Formula	Space group	Functional	Mean Bader basin volume V_Bader of Hf [Å^3]	Mean Bader basin volume V_Bader of Pd [Å^3]
Hf3Pd4	R-3	r2SCAN	13.5	20.7